Computed values

compound; space group; functional; result
MoN2; P63/mmc, #194; r²SCAN; "average Mo vibrational frequency ωav 307 1/cm; average N vibrational frequency ωav 668 1/cm"
Zn3MnSe4; P-43m; r²SCAN; "average Zn vibrational frequency ωav 142 1/cm; average Mn vibrational frequency ωav 168 1/cm; average Se vibrational frequency ωav 155 1/cm"
orthorhombic PdSe2; -; r2SCAN+rVV10; "average Pd vibrational frequency ωav 141 1/cm; average Se vibrational frequency ωav 167 1/cm"
La6MnSn2S14; P3, #143; r²SCAN; "average La vibrational frequency ωav 105 1/cm; average Mn vibrational frequency ωav 132 1/cm; average Sn vibrational frequency ωav 149 1/cm; average S vibrational frequency ωav 221 1/cm"